DFT results

Compound, Symmetry, Theory, Result
Ba2CoNiSe4, P4mm, DFT (PBE), cell volume V (8 atoms) 196.2 Å³
tetragonal V₈Au, I4/mmm, r2SCAN+D3(BJ)-ATM, cell volume V 243.4 Å³; number of atoms in the cell 18